First-principles data

Q: What does DFT-r2SCAN give for Ta3Ir [Pm-3n, no. 223]?
A: The volume of the conventional unit cell is 136.2 Å³, the number of formula units Z is 2 and the volume per atom is 17.03 Å³.

Q: What does r2SCAN+rVV10 give for MgCoS2 [P6_3/mmc, no. 194]?
A: The unit cell volume is 131.9 Å³ and the number of atoms in the cell is 8.

Q: What does DFT-PBEsol give for titanium dioxide (TiO2) [P4_2/nmc, no. 137]?
A: The conventional cell volume is 58.05 Å³ and the number of atoms in the cell is 6.

Task: estimate the SCAN result for HfCr2In [P4/mmm, no. 123] (remark: not the ground state).
Answer: unit cell volume (4 atoms) 67.21 Å³

Q: What does DFT-PBEsol give for CoCu2Al [P4mm, no. 99]?
A: The cell volume V (Z = 1) is 45.99 Å³.

Q: What does DFT (LDA) give for Sc2SbAsSe6 [Pm, no. 6]?
A: The volume of the unit cell (Z = 1) is 242.8 Å³.

Q: What does DFT-HSE06 give for PdB [Cmcm, no. 63]?
A: The conventional cell volume (8 atoms) is 82.30 Å³.

Task: estimate the r2SCAN+U result for UO2 [Fm-3m].
Answer: unit-cell volume (Z = 4) 165.1 Å³ and volume per atom 13.76 Å³

Task: estimate the DFT-PBE result for antiperovskite Ca3NBi [Pm-3m].
Answer: unit-cell volume 119.0 Å³, number of formula units Z 1 and volume per atom 23.79 Å³

Task: estimate the revPBE result for CaCu5-type lanthanum pentanickel [P6/mmm, no. 191].
Answer: volume of the unit cell 88.20 Å³ and number of atoms in the cell 6

Task: estimate the DFT-r2SCAN result for Ba3Au2Sn3 [Cmcm].
Answer: conventional cell volume 1079 Å³ and number of formula units Z 4

Task: estimate the DFT-r2SCAN result for Pd14PtBi [Amm2, no. 38].
Answer: volume of the unit cell (Z = 2) 497.0 Å³

Task: estimate the DFT-r2SCAN result for Cs2PbBr4 [C2/m, no. 12].
Answer: cell volume V 565.7 Å³ and number of atoms in the cell 14

Task: estimate the PET-MAD-S 1.6 (machine-learned potential) result for BGaAlP3 [Imm2, no. 44].
Answer: volume of the conventional unit cell (Z = 2) 207.0 Å³

Q: What does LAK give for ordered Ta0.5Nb0.5Ru [I4/mmm, no. 139]?
A: The volume of the unit cell (8 atoms) is 132.1 Å³.

Task: estimate the r2SCAN+rVV10 result for Li5CrI8 [Cmmm, no. 65].
Answer: volume of the conventional unit cell 814.8 Å³ and number of formula units Z 2

Task: estimate the PET-OMat-S (machine-learned potential) result for ZrTi3Ta4Ge4 [Amm2].
Answer: unit cell volume (24 atoms) 424.4 Å³

Task: estimate the MS-PBEl result for Ba2PdAuP2 [P-6m2, no. 187].
Answer: unit cell volume (6 atoms) 151.4 Å³

Q: What does DFT-r2SCAN give for Ga7B3 [C2/m, no. 12]?
A: The volume of the conventional unit cell is 2677 Å³, the number of formula units Z is 16 and the volume per atom is 16.73 Å³.

Task: estimate the DFT-PBEsol result for IrGe [Pnma, no. 62].
Answer: conventional cell volume (Z = 4) 123.3 Å³

Task: estimate the PET-OMat-S (machine-learned potential) result for Sr2NiAl [R3m, no. 160].
Answer: volume of the unit cell (hexagonal axes, 12 atoms) 395.0 Å³ and volume per atom 32.91 Å³

Task: estimate the DFT-r2SCAN result for MgNi3InSe2 [R-3m, no. 166].
Answer: volume of the conventional unit cell (hexagonal axes, 21 atoms) 356.6 Å³ and volume per atom 16.98 Å³

Task: estimate the DFT (LDA) result for At2Br [C2, no. 5].
Answer: unit cell volume (12 atoms) 472.9 Å³

Q: What does DFT-r2SCAN give for KNbS3 [R3m, no. 160]?
A: The cell volume V (hexagonal axes) is 358.0 Å³ and the number of atoms in the cell is 15.

Task: estimate the SevenNet-l3i5 (machine-learned potential) result for Ir2AuZn4 [Cmmm].
Answer: unit cell volume (Z = 2) 224.3 Å³

Q: What does DFT-r2SCAN give for Li4Ca3F10 [Immm, no. 71]?
A: The cell volume V (Z = 2) is 382.5 Å³.

Task: estimate the r2SCANh result for Hf2N2Po [P4_2/nmc, no. 137].
Answer: cell volume 197.4 Å³ and number of formula units Z 2

Task: estimate the MS2 result for LiScAuGa [F-43m, no. 216].
Answer: conventional cell volume (16 atoms) 258.1 Å³

Task: estimate the DFT-r2SCAN result for LaLu3Co2Sn5 [Cm, no. 8].
Answer: volume of the conventional unit cell 506.9 Å³ and number of atoms in the cell 22

Task: estimate the DFT-r2SCAN result for CaCu3Zn2 [Cccm, no. 66].
Answer: unit-cell volume 374.6 Å³, number of formula units Z 4 and volume per atom 15.61 Å³

Task: estimate the PET-OMAD-S (machine-learned potential) result for Pb5STe4 [I4/mmm, no. 139].
Answer: cell volume V 639.4 Å³ and number of formula units Z 2

Task: estimate the DFT-PBE result for InAl2Sb3 [Imm2].
Answer: unit cell volume 384.7 Å³ and number of formula units Z 2